Computed values

Compound & Symmetry & experiment & Method & Result \\
\hline
Ti6MnSe2 & P-62m & - & r²SCAN & shear modulus μ 69.0 GPa; Young's modulus of elasticity 176 GPa; Poisson's ratio ν 0.27; density 5.88 g/cm^3; bulk modulus under hydrostatic loading 127 GPa; universal anisotropy factor AU 0.22 \\
La2Se3 & Pnma & La2Se3 (I-43d): density 6.32 g/cm³ & r²SCAN+rVV10 & shear modulus μ 33.1 GPa; Young's modulus of elasticity 85.1 GPa; Poisson's ratio ν 0.28; density 6.10 g/cm^3; bulk modulus under hydrostatic loading 64.8 GPa; universal anisotropy factor AU 0.24 \\
monoclinic RuAuSb₆ & C2/m & - & r²SCAN+rVV10 & shear modulus μ 40 GPa; Young's modulus of elasticity 104 GPa \\
monoclinic Cs₂SnSe₃ & C2/m & - & r²SCAN+rVV10 & shear modulus μ 5.0 GPa; Young's modulus of elasticity 13.5 GPa; Poisson's ratio ν 0.35; density 4.38 g/cm^3; bulk modulus under hydrostatic loading 14.1 GPa; universal anisotropy factor AU 7.9 \\
CaY2S3 & P-3m1 & - & r²SCAN & shear modulus μ 48.7 GPa; Young's modulus of elasticity 122 GPa; Poisson's ratio ν 0.26; density 4.01 g/cm^3; bulk modulus under hydrostatic loading 83.3 GPa; universal anisotropy factor AU 1.2 \\
orthorhombic Au₄Pb₃ & Cmcm & - & r²SCAN & shear modulus μ 12 GPa; Young's modulus of elasticity 34 GPa \\
monoclinic aluminum thiophosphate & P2₁/c & - & r²SCAN+rVV10 & shear modulus μ 9.0 GPa; Young's modulus of elasticity 22.8 GPa; Poisson's ratio ν 0.27; density 2.23 g/cm^3; bulk modulus under hydrostatic loading 15.7 GPa; universal anisotropy factor AU 5.6 \\
tetragonal Be₂AlPN₄ & I-4 & - & r²SCAN & shear modulus μ 169 GPa; Young's modulus of elasticity 405 GPa \\
LuNi4As2 & P42/mnm & - & r²SCAN & shear modulus μ 68 GPa; Young's modulus of elasticity 179 GPa \\
tetragonal ZrCuGeAs & P4/nmm & - & r²SCAN & shear modulus μ 77 GPa; Young's modulus of elasticity 191 GPa \\
tetragonal CrMn₂Co & P4/mmm & - & r²SCAN & shear modulus μ 97.2 GPa; Young's modulus of elasticity 230 GPa; Poisson's ratio ν 0.18; density 7.28 g/cm^3; bulk modulus under hydrostatic loading 119 GPa; universal anisotropy factor AU 0.30 \\
orthorhombic TmRuGe & Pnma & - & r²SCAN & shear modulus μ 52.9 GPa; Young's modulus of elasticity 141 GPa; Poisson's ratio ν 0.33; density 10.5 g/cm^3; bulk modulus under hydrostatic loading 140 GPa; universal anisotropy factor AU 0.33 \\